HSE06 gives a (001) slab of RuOF2 [Immm, #71] (outermost layer F, subsurface RuO, from the bulk band edges) a surface ionization energy of 7.90 eV.